Within DFT (LDA), TiZnAl intermetallic in P$\bar{6}$m2 (on the lattice of TiZnGa) is found to have an electronic density of states near the Fermi level (within about 0.2 eV) of 0.438 states/eV per atom and an average band velocity magnitude at E$_F$ of 3.604 10⁵ m/s. Within PBEsol+SOC, Sr$_2$Co$_3$Sb$_4$ (strontium cobalt antimonide) in P$\bar{4}$m2 is found to have an electronic density of states near the Fermi level (within about 0.2 eV) of 0.759 states/eV per atom, a maximum spin magnetic moment on a single atom of 0.815 μ_B and a largest magnitude of the atomic orbital moment μ$_L$ of 0.071 μ_B.